{"compound": "monoclinic AlTiTaN4", "space_group": "#12", "method": "DFT (r2SCAN)", "conventional cell volume [Å³]": 611.5, "number of atoms in the cell": 56}